Simulation summary

Crystal, System, Theory, Density of states within about 0.2 eV of the Fermi level [states/eV per atom], Mean Fermi velocity [10⁵ m/s]
NaCl-type InTe, at 2 GPa, DFT-PBE, 0.438, 10.44